HfTi$_{4}$S$_{4}$Se$_{6}$ (P3m1)
functional: rVV10
volume of the conventional unit cell: 329.0 Å³
number of formula units Z: 1